According to r2SCAN+rVV10 with HSE06 band edges, Tb on Y's site in Y2ZnSe4 (Fd-3m) (in the growth that favours it most) has an E_form (EF at midgap) of 0.11 eV.

At the r2SCAN level, the neutral Ir vacancy (V_Ir) in RuIrO₄ (Cmmm, No. 65) (Ir-rich) shows a formation energy without structural relaxation of 5.60 eV and a change in total magnetic moment of 0.0 μB.

At the r2SCAN level, DyAl (Pbcm, No. 57) shows a ħω_p (intraband, unscreened) of 2.29 eV, a smallest principal value of unscreened ħω_p of 1.59 eV, an energy of the lowest plasmon mode of 13.92 eV, a −Re(ε)/Im(ε) at a wavelength of 633 nm of 0.15, a solar-weighted absorptance of an optically thick sample of 42 % and a daylight transmission at 10 nm thickness of 25 %.

At the r2SCAN level, Rb₂Pd(NO₂)₂Cl₂ (Cmce, No. 64) shows an elastic constant C11 of 47.5 GPa, an elastic constant C12 of 8.7 GPa, an elastic constant C13 of 10.0 GPa, an elastic constant C22 of 27.2 GPa, an elastic constant C23 of 10.6 GPa and an elastic constant C33 of 19.7 GPa.

Measurements on unstrained CoSi2 (Fm-3m) find a resistivity of 15 μΩ cm (single crystal, 298 K, high residual resistivity from defects). Measurements on unstrained CoSi2 (fluorite, Fm-3m) find a resistivity of 15 μΩ cm (298 K, approximate). According to r2SCAN, fluorite-type cobalt disilicide (-1% biaxial strain in the (001) plane) has a phonon-limited in-plane resistivity ρab at 300 K of 8.995 micro-ohm cm, a ρph(300 K) along c of 8.540 micro-ohm cm, a λe-ph of 0.387 and an electronic mean free path ℓ at 300 K of 11.19 nm.

According to r2SCAN, ScTaSn (P4/nmm, No. 129) has a volume per atom of 21.5 A^3/atom.

When Mn3Si (Fm-3m) is measured, the ordered moment is 1.72 μB (D0_3, for Mn, 4.2 K, C site). At the r2SCAN level, Mn₃Si (trimanganese silicide) (Fm3̄m, No. 225) shows a maximum local magnetic moment of 3.08 μB, a magnetisation μ0M of 0.26 T, a magnitude of the spin polarisation of the Fermi-level density of states of 100 % and a ferromagnetic stabilization energy relative to the lowest competing magnetic order of -124 meV per magnetic atom.

At the r2SCAN level, LaRhAl4Ge2 (P4/mmm) shows a reflectivity (450 nm) of 52 %, a reflectivity (550 nm) of 53 %, a reflectivity (633 nm) of 56 % and a reflectivity (650 nm) of 57 %.

According to r2SCAN, HfMnZn₄ (F4̄3m, No. 216) has a reflectivity (450 nm) of 49 %, a reflectivity (550 nm) of 53 %, a reflectivity (633 nm) of 59 % and a reflectivity (650 nm) of 59 %.

At the r2SCAN level, Ni3PtO (Pm-3m) shows a computed energy gap of 0.00 eV.

According to r2SCAN, Ti2TaRu (P4/mmm) has a mean atoms-in-molecules (AIM) charge on Ti of 1.20 e, a mean atoms-in-molecules (AIM) charge on Ta of -0.78 e and a mean atoms-in-molecules (AIM) charge on Ru of -1.62 e.

At the r2SCAN+U level, Na₂GaCrF₈ (Cmmm, No. 65) shows a m(Cr) of 2.37 μB.

At the r2SCAN level, Li2CuF6 (Pnnm) shows an E_above_hull of 24 meV atom⁻¹, a cohesive energy of 3.53 eV per atom and a ρ_calc of 3.31 g cm⁻³.

At the HSE06 level, a Cu-on-Rh antisite defect (Cu_Rh) in delafossite CuRhO₂ (remark: further charges may be stable) shows an ε(−/0) − Ev of 0.34 eV and an Ec − ε(−/0) of 1.91 eV.

According to PBEsol, Rh₃Zn (Pmmm, No. 47) has an average DOS within approximately ±0.2 eV of the Fermi level of 1.091 states/eV per atom, an avg. Fermi velocity vF of 2.908 10⁵ m/s, a Drude plasma energy ħω_p averaged over directions of 5.200 eV and a directionally averaged resistivity–mean free path product of 7.309 10⁻¹⁶ Ω m².

At the HSE06 level, Cl on O's site in WO3 (Pbcn) (site 8d at 0.22 0.49 0.01) (remark: further charges may be stable) shows an ε(0/+) − Ev of 2.88 eV and an Ec − ε(0/+) of 0.00 eV.